formula	space group	theory	result
CsNi₁₂Ge₄Te₈	P6̄m2, No. 187	r2SCAN+rVV10	volume of the unit cell 589.5 Å³; number of atoms in the cell 25; volume per atom 23.58 Å³
Y₃MoRu₄	P4/mmm, No. 123	DFT (PBEsol)	unit cell volume 141.6 Å³; number of formula units Z 1
PbSi₃C₃Sn	Cm, No. 8	PET-OMat-S (machine-learned potential)	unit cell volume 258.4 Å³; number of formula units Z 2
TaZrC₂	Pmmn, No. 59	DFT (PBEsol)	unit cell volume 93.97 Å³; number of formula units Z 2
Ca₂Zn₄Al₃Ga	C222, No. 21	r2SCAN meta-GGA	volume of the unit cell 377.6 Å³; number of formula units Z 2
Sc₂RuPd	P4/mmm, No. 123	HISS	unit cell volume (4 atoms) 67.95 Å³
ZrNiGe	Pnma, No. 62	DFT (PBEsol)	cell volume V (Z = 4) 182.9 Å³
Sn3HfO8	Immm	r2SCAN meta-GGA	cell volume V 293.6 Å³; number of formula units Z 2; volume per atom 12.23 Å³
ZnHgSeTe	R3m, No. 160	PET-OMat-S (machine-learned potential)	cell volume V (hexagonal axes) 361.7 Å³; number of formula units Z 3
InAlSSe	Pm, No. 6	HSE06+D3(BJ)	volume of the conventional unit cell 195.8 Å³; number of formula units Z 2
barium fluorohydride (BaHF)	F4̄3m, No. 216	PET-MAD-S 1.6 (machine-learned potential)	cell volume (12 atoms) 241.1 Å³
GeScGaTe₄	R3m, No. 160	rev-vdW-DF2	volume of the unit cell (hexagonal axes) 592.4 Å³; number of atoms in the cell 21